Simulation summary

According to DFT (r2SCAN), NaBa₄YIr₂O₁₂ in R-3m, rhombohedral has a volume of the conventional unit cell (hexagonal axes, Z = 3) of 868.2 Å³.

At the DFT (PBEsol) level, Mg₂CdSnZn₄O₈ in P1, triclinic shows a volume of the conventional unit cell (16 atoms) of 207.8 Å³.

At the DFT (PBEsol) level, pseudocubic Si₃P₄ in P-43m, cubic shows a cell volume V of 127.2 Å³ and a number of atoms in the cell of 7.

At the DFT (r2SCAN) level, Si2Se in Cmcm shows a unit cell volume (12 atoms) of 283.4 Å³ and a volume per atom of 23.62 Å³.